Computed values

formula, space group, functional, remark, formation enthalpy [eV per atom]
Ba5TeSe4, Immm, r²SCAN+D3(BJ), doubtful: it includes the strain energy of another functional's geometry, -2.34